crystal & space group & theory & result \\
\hline
RhCu2 & Cm & r2SCAN & energy above the convex hull 46 meV per atom; cohesive energy (E_coh) 4.36 eV atom⁻¹; electronic DOS g(E_F) 0.53 per eV per atom; band value of the electronic specific heat coefficient 3.72 mJ/(mol K²); volumetric mass density 10.24 g/cm³ \\
Y2SrS4 & Pnma, No. 62 & r2SCAN & 50 K vibrational entropy 19.6 J/(mol K); 100 K vibrational entropy 68.6 J/(mol K); 200 K vibrational entropy 157.5 J/(mol K); 298 K vibrational entropy 219.8 J/(mol K); 600 K vibrational entropy 336.7 J/(mol K); 1000 K vibrational entropy 424.9 J/(mol K) \\
InRhTm4 & F-43m, No. 216 & r2SCAN & heat capacity at constant volume (50 K) 82.8 J/(mol K); heat capacity at constant volume (100 K) 126.6 J/(mol K); heat capacity at constant volume (200 K) 143.4 J/(mol K); heat capacity at constant volume (298 K) 147.0 J/(mol K); heat capacity at constant volume (600 K) 148.8 J/(mol K); heat capacity at constant volume (1000 K) 149.4 J/(mol K) \\
EuAg2Al3 & P6/mmm & r2SCAN & energy above the convex hull 0.0 meV per atom; cohesive energy (E_coh) 3.46 eV atom⁻¹; electronic DOS g(E_F) 0.39 per eV per atom; band value of the electronic specific heat coefficient 5.52 mJ/(mol K²); volumetric mass density 6.34 g/cm³ \\